With HSE06 hybrid DFT, we obtain for Ca1 Na1 O6 Os1 Si1 in P2$_1$, #4 a volume of the conventional unit cell (Z = 2) of 199.6 Å³.